Computed values

Na3AlS3O12 [R-3] | r²SCAN | formation energy from the elements: -2.00 eV per atom